Calculated properties

Q: What does DFT (r2SCAN) give for Ca3Sr13 (space group Amm2, no. 38)?
A: The energy above hull (E_hull) is 16 meV per atom, the cohesive energy per atom is 1.84 eV atom⁻¹ and the mass density is 2.41 g/cm3.